crystal; symmetry; system; theory; result
Ga2Te2BrI; Cm; on the lattice of Al2Te2BrI; HSE06+D3; lowest optical-branch frequency at the BZ center (negative for an imaginary mode) 27.62 cm-1
PdFe8; I4/mmm; -; r2SCAN meta-GGA; lowest optical-branch frequency at the BZ center (negative for an imaginary mode) 106.5 cm-1
Mo2IrRh; P4/mmm, #123; +1.6% biaxial strain in the (001) plane; HSE06 hybrid DFT; lowest optical-branch frequency at the BZ center (negative for an imaginary mode) 120.8 cm-1
YHf2TaO8; I-4m2, #119; on the lattice of YGe2TaO8; GGA-PBEsol; "lowest optical-branch frequency at the BZ center (negative for an imaginary mode) -156.8 cm-1; mean high-frequency relative permittivity 4.879; isotropically averaged refractive index n(λ → ∞) 2.209; extraordinary minus ordinary refractive index 0.117"
In3AlP2As2; Amm2, #38; -; PET-MAD-S 1.6 (machine-learned potential); lowest optical-branch frequency at the BZ center (negative for an imaginary mode) 46.68 cm-1
SrLa2HfO6; R3; -; HSE06 hybrid DFT; lowest optical-branch frequency at the BZ center (negative for an imaginary mode) 107.1 cm-1
GaAlPSb; Pmm2; +1% biaxial strain in the (010) plane; GGA-PBEsol; "lowest optical-branch frequency at the BZ center (negative for an imaginary mode) 72.66 cm-1; mean κ_lat (T = 300 K) 23.84 W/m-K; orientation-averaged phonon thermal conductivity at 300 K for isotopically pure material 24.42 W/m-K"
SnPbGe2; Pmc21, #26; +0.8% biaxial strain in the (001) plane; r2SCAN meta-GGA; lowest optical-branch frequency at the BZ center (negative for an imaginary mode) 29.20 cm-1